Computed values

Compound & Symmetry & Theory & Remark & Total magnetic moment [μB per formula unit] \\
\hline
KCrAs2S7 & C2 & GGA-PBE & other calculations of this phase find no net moment & 3.00 \\